{"formula": "PtIr3Sn4", "sg": "R3", "xc": "GGA-PBEsol", "unit-cell volume (hexagonal axes, 24 atoms) [Å³]": 428.2}
{"formula": "alpha-Li2O", "xc": "DFT-LDA", "volume of the unit cell [Å³]": 93.93, "number of atoms in the cell": 12}
{"formula": "CrNi2Al3", "sg": "P4/mmm", "xc": "GGA-PBEsol", "remark": "not the ground state", "cell volume V (6 atoms) [Å³]": 73.46}
{"formula": "Bi3GaP4", "sg": "Pm", "xc": "GGA-PBEsol", "unit-cell volume [Å³]": 218.9, "number of atoms in the cell": 8}
{"formula": "ScRuFe2O6", "sg": "R3", "xc": "rSCAN", "unit cell volume (hexagonal axes) [Å³]": 318.4, "number of formula units Z": 3}
{"formula": "Ga3Al2Bi3Sb2", "sg": "C2", "xc": "HSE06 hybrid DFT", "volume of the conventional unit cell [Å³]": 616.0, "number of atoms in the cell": 20, "volume per atom [Å³]": 30.80}
{"formula": "HgSiF6", "sg": "R-3", "xc": "DFT-LDA", "unit cell volume (hexagonal axes) [Å³]": 280.9, "number of atoms in the cell": 24, "volume per atom [Å³]": 11.71}
{"formula": "SiO2", "sg": "P6222", "xc": "WC", "conventional cell volume [Å³]": 124.8, "number of formula units Z": 3}
{"formula": "GeSnO4", "sg": "C2", "xc": "MACE-MPA-0 (machine-learned potential)", "volume of the conventional unit cell [Å³]": 483.3, "number of formula units Z": 4}
{"formula": "SrMg2Ti2O7", "sg": "Imm2", "xc": "r2SCAN meta-GGA", "volume of the conventional unit cell [Å³]": 266.3, "number of atoms in the cell": 24}
{"formula": "Au2Cu2SnSb", "sg": "I4mm", "xc": "r2SCAN meta-GGA", "conventional cell volume [Å³]": 221.4, "number of atoms in the cell": 12}
{"formula": "BaSr2Ag3O6", "sg": "C2/m", "xc": "vdW-DF", "cell volume V (24 atoms) [Å³]": 401.3}
{"formula": "In5PAs4", "sg": "I-4m2", "xc": "PBEsol+D3(BJ)", "volume of the conventional unit cell (20 atoms) [Å³]": 536.6}
{"formula": "GeSiO4", "sg": "P21/c", "xc": "r2SCAN+D3(BJ)-ATM", "conventional cell volume [Å³]": 101.8, "number of formula units Z": 2}
{"formula": "Sr6Ga2O8(NH2)F", "sg": "C2", "xc": "r2SCAN meta-GGA", "volume of the conventional unit cell [Å³]": 543.6, "number of formula units Z": 2}
{"formula": "TiIrCdAl", "sg": "F-43m", "xc": "rVV10", "volume of the conventional unit cell [Å³]": 260.1, "number of formula units Z": 4}
{"formula": "CsHoZnTe3", "sg": "Cmcm", "xc": "vdW-DF3-opt2", "volume of the conventional unit cell (Z = 4) [Å³]": 837.8}
{"formula": "GaAlN2", "sg": "P3m1", "xc": "GGA-PBE", "unit cell volume [Å³]": 134.7, "number of formula units Z": 3}
{"formula": "SrCaW2S6", "sg": "P4/mmm", "xc": "GGA-PBEsol", "conventional cell volume (10 atoms) [Å³]": 207.0, "volume per atom [Å³]": 20.70}
{"formula": "Eu2STe", "sg": "P4/mmm", "xc": "GGA-PBE", "volume of the unit cell [Å³]": 120.5, "number of formula units Z": 1}
{"formula": "ZnScAsSe", "sg": "R3m", "xc": "LAK", "unit cell volume (hexagonal axes) [Å³]": 321.2, "number of atoms in the cell": 12}
{"formula": "A15 Ta3Au", "xc": "HSE06 hybrid DFT", "volume of the unit cell (Z = 2) [Å³]": 141.7, "volume per atom [Å³]": 17.72}
{"formula": "BaCdSbF", "sg": "P4/nmm", "xc": "GGA-PBEsol", "unit-cell volume (Z = 2) [Å³]": 200.7, "volume per atom [Å³]": 25.08}
{"formula": "SrCa3Se4", "sg": "P3m1", "xc": "GGA-PBE", "volume of the unit cell (16 atoms) [Å³]": 459.0}